PBEsol+DMFT run on Ge₂Sn₂TiV₃ in P3m1 finished: Sommerfeld coefficient γ = 19.456 mJ/(mol K²)
r²SCAN run on HgLaPd in P-62m finished: distance to the convex hull = 0.0 meV/atom, crystal binding energy relative to isolated atoms = 3.62 eV atom⁻¹, Fermi-level density of states = 0.70 per eV per atom, Sommerfeld constant without mass enhancement = 4.92 mJ/(mol K²), theoretical density = 10.38 g/cc, E_form (SOC) = -0.819 eV atom⁻¹
r²SCAN run on Cu₂O₅Pt in C2/c finished: distance to the convex hull = 65 meV/atom, crystal binding energy relative to isolated atoms = 4.02 eV atom⁻¹, Fermi-level density of states = 0.22 per eV per atom, Sommerfeld constant without mass enhancement = 4.24 mJ/(mol K²), theoretical density = 8.15 g/cc, E_form (SOC) = -0.572 eV atom⁻¹
r2SCAN+rVV10 run on La₃PS₂ in P-3m1 finished: distance to the convex hull = 13 meV/atom, crystal binding energy relative to isolated atoms = 6.01 eV atom⁻¹, Fermi-level density of states = 0.40 per eV per atom, Sommerfeld constant without mass enhancement = 5.64 mJ/(mol K²), theoretical density = 5.44 g/cc
PBEsol+DMFT run on YNi4P2 in P42/mnm, (001) surface, 3.6 Å film finished: Sommerfeld coefficient γ = 15.925 mJ/(mol K²)
r2SCAN+rVV10 run on non-crystalline tantalum aluminum zirconium oxide (Ta₀.₃₉Al₀.₃₇Zr₀.₂₄O₂.₀₁) (remark: a learned potential made the glass) finished: phonon entropy Sph (T = 300 K) = 2.12 k_B per atom, zero point energy EZP = 77.3 meV/atom
PBEsol+DMFT run on TaCo4Al5 in P4/mmm, -0.5% biaxial strain in the (001) plane finished: Sommerfeld coefficient γ = 11.15 mJ/(mol K²)
r²SCAN run on Ta4FeC2 in Cmcm finished: distance to the convex hull = 104 meV/atom, crystal binding energy relative to isolated atoms = 7.88 eV atom⁻¹, Fermi-level density of states = 0.42 per eV per atom, Sommerfeld constant without mass enhancement = 6.93 mJ/(mol K²), theoretical density = 14.35 g/cc, E_form (SOC) = -0.499 eV atom⁻¹
r²SCAN run on B₃NiSc in Cmcm finished: distance to the convex hull = 64 meV/atom, crystal binding energy relative to isolated atoms = 6.05 eV atom⁻¹, Fermi-level density of states = 0.19 per eV per atom, Sommerfeld constant without mass enhancement = 2.20 mJ/(mol K²), theoretical density = 4.94 g/cc
r²SCAN run on Au₃Ba₂Sn in Imm2 finished: distance to the convex hull = 53 meV/atom, crystal binding energy relative to isolated atoms = 3.69 eV atom⁻¹, Fermi-level density of states = 0.47 per eV per atom, Sommerfeld constant without mass enhancement = 6.66 mJ/(mol K²), theoretical density = 8.94 g/cc, E_form (SOC) = -0.756 eV atom⁻¹
PBEsol+DMFT run on NiSi₃TiZr in Pm finished: Sommerfeld coefficient γ = 8.616 mJ/(mol K²)
r²SCAN run on CuO₆PtSr₂ in P2₁/c finished: distance to the convex hull = 59 meV/atom, crystal binding energy relative to isolated atoms = 4.65 eV atom⁻¹, Fermi-level density of states = 0.45 per eV per atom, Sommerfeld constant without mass enhancement = 10.6 mJ/(mol K²), theoretical density = 7.25 g/cc, E_form (SOC) = -1.649 eV atom⁻¹